DFT results

| crystal | symmetry | functional | result |
|---|---|---|---|
| Ba-Rh-Ag-Au compound Ba8RhAgAu2 | #10 | r2SCAN | energy of formation -0.39 eV per atom |
| Ti6Ge2Ta | #189 | WC | density of states within about 0.2 eV of the Fermi level 0.908 states/eV per atom |